{"formula": "tetragonal Al2CoCuIr2Ti2", "sg": "P-4m2, No. 115", "xc": "r2SCAN", "bulk modulus B_0 [GPa]": 200}
{"formula": "hexagonal ordered Ga0.5Al0.5S", "sg": "P-6m2, No. 187", "xc": "r2SCAN+D3(BJ)", "bulk modulus B_0 [GPa]": 35}
{"formula": "orthorhombic BInMgO4", "sg": "Pnma, No. 62", "xc": "r2SCAN", "bulk modulus B_0 [GPa]": 180}
{"formula": "ThGeO4", "sg": "I41/a", "xc": "r2SCAN+rVV10", "bulk modulus B_0 [GPa]": 194, "observed": "bulk modulus = 184 GPa (scheelite)"}
{"formula": "tetragonal tantalum niobium oxide Ta2Nb8O7", "sg": "P4/mmm, No. 123", "xc": "r2SCAN", "bulk modulus B_0 [GPa]": 240}
{"formula": "Hf3Ti3CoTe2", "sg": "P-62m", "xc": "r2SCAN", "bulk modulus B_0 [GPa]": 128}
{"formula": "tetragonal tritin tetroxide", "sg": "P4_2/mbc, No. 135", "xc": "r2SCAN", "bulk modulus B_0 [GPa]": 65}
{"formula": "cubic magnesium gold antimonide MgAuSb", "sg": "F-43m, No. 216", "xc": "r2SCAN", "bulk modulus B_0 [GPa]": 79}
{"formula": "tetragonal lanthanum cobalt silicide LaCo9Si4", "sg": "I4/mcm, No. 140", "xc": "r2SCAN", "bulk modulus B_0 [GPa]": 191}
{"formula": "orthorhombic BF4Ga", "sg": "Pnma, No. 62", "xc": "r2SCAN", "bulk modulus B_0 [GPa]": 13}
{"formula": "tetragonal B2CS", "sg": "I-42d, No. 122", "xc": "r2SCAN", "bulk modulus B_0 [GPa]": 220}
{"formula": "monoclinic As2Fe2NSr2", "sg": "C2/m, No. 12", "xc": "r2SCAN", "bulk modulus B_0 [GPa]": 63}